| compound | space group | theory | calculated VBM–CBM gap [eV] |
|---|---|---|---|
| tetragonal Ca$_2$AlTaO$_6$ | I4/m, #87 | HSE06 | 5.61 |